Simulation summary

Cs3SrSiS4I (P21/c) by DFT (r2SCAN) -> conventional cell volume (Z = 4) 1433 Å³
Pb5Se4Te (C2/m) by hybrid DFT (HSE06) -> volume of the conventional unit cell (20 atoms) 607.5 Å³
Hf4Bi3Sb5 (Fmm2) by PET-MAD-S 1.6 (machine-learned potential) -> unit cell volume (Z = 4) 1210 Å³, volume per atom 25.21 Å³
CoV (Pm-3m) by DFT (r2SCAN) -> unit cell volume (2 atoms) 24.11 Å³